SnSi₂Ge (No. 156) by r²SCAN => conventional cell volume 193.7 Å³, number of formula units Z 2, volume per atom 24.21 Å³
BiSO (No. 139) by r²SCAN => conventional cell volume (Z = 4) 226.8 Å³, volume per atom 18.90 Å³
InCuTe₂ (No. 122) by PBEsol+D3 => conventional cell volume (Z = 4) 456.9 Å³
Ir₁₅Mo₃Li₂ (No. 166) by PBEsol => conventional cell volume (hexagonal axes) 835.2 Å³, number of atoms in the cell 60
CoMn₃B₄ (No. 6) by r²SCAN => conventional cell volume (8 atoms) 65.36 Å³
RhIrBaO₆ (No. 149) by HSE06 => conventional cell volume 133.2 Å³, number of formula units Z 1
Pb₂BO₃Br (No. 150) by r²SCAN => conventional cell volume (Z = 1) 146.4 Å³
ZnNaSb (No. 129) by PET-OMAD-S (machine-learned potential) => conventional cell volume 142.8 Å³, number of formula units Z 2, volume per atom 23.81 Å³
2H-GaS by PBE+D3 => conventional cell volume (Z = 4) 177.4 Å³
CdMg2ZnS4 (P3m1) by SevenNet-l3i5 (machine-learned potential) => conventional cell volume 185.0 Å³, number of atoms in the cell 8
Sn₂Mg₂P₃Sb (No. 5) by r²SCAN => conventional cell volume (16 atoms) 434.1 Å³
GeBi₄Te₇ (No. 164) by GFN1-xTB (tight binding) => conventional cell volume 346.5 Å³, number of formula units Z 1, volume per atom 28.88 Å³
Sn₂AuLa₅ (No. 55) by r²SCAN => conventional cell volume 531.4 Å³, number of formula units Z 2, volume per atom 33.21 Å³
ZrN (No. 194) by PBEsol => conventional cell volume (12 atoms) 141.6 Å³
TaNbC (P-3m1) by LDA => conventional cell volume (6 atoms) 80.66 Å³
ThNbN3 (Cmcm) by r²SCAN => conventional cell volume 299.6 Å³, number of formula units Z 4
L21 AlMn₂Ti by PET-OMat-S (machine-learned potential) => conventional cell volume 210.4 Å³, number of formula units Z 4
Nb2IrCu (Pmm2) by r²SCAN => conventional cell volume 61.71 Å³, number of atoms in the cell 4
zinc-blende InAs (No. 216) by PBEsol => conventional cell volume (8 atoms) 225.6 Å³
ZnSrB₂O₅ (No. 15) by r2SCANh => conventional cell volume (72 atoms) 775.4 Å³
Sn₃Cu₂Au (No. 194) by SevenNet-0 (machine-learned potential) => conventional cell volume 247.8 Å³, number of formula units Z 2
LiTaF6 (Fm-3m) by PBE => conventional cell volume (Z = 4) 506.2 Å³
Sr2LaCoO5 (Pmma) by HSE06 => conventional cell volume (Z = 2) 247.3 Å³
AlCo₅ (No. 123) by EAM (force field) (remark: doubtful: it relaxed to a cell whose proportions differ from the given one's by over 8%) => conventional cell volume (6 atoms) 71.82 Å³, volume per atom 11.97 Å³
Nb₄SbAsP₂ (No. 7) by PET-OMat-S (machine-learned potential) => conventional cell volume 287.1 Å³, number of formula units Z 2
CdZn4Se5 (R3m) by r2SCAN+SOC => conventional cell volume (hexagonal axes) 716.2 Å³, number of formula units Z 3
Pu₃KRb₄O₁₂ (No. 87) by r2SCAN+U => conventional cell volume (40 atoms) 671.2 Å³, volume per atom 16.78 Å³
La5Bi2Sb2 (Cmce) by r2SCAN+rVV10 => conventional cell volume 1217 Å³, number of atoms in the cell 36, volume per atom 33.80 Å³
Ti₈CuN₇ (No. 212) by r²SCAN => conventional cell volume (Z = 4) 646.4 Å³
PdCu3 (I4/mmm) by MACE-MPA-0 (machine-learned potential) => conventional cell volume (8 atoms) 103.4 Å³
W2Si3 (I4/mmm) by LDA => conventional cell volume (10 atoms) 134.9 Å³
Co4Pt (I4/m) by PET-OMat-S (machine-learned potential) => conventional cell volume (Z = 2) 119.3 Å³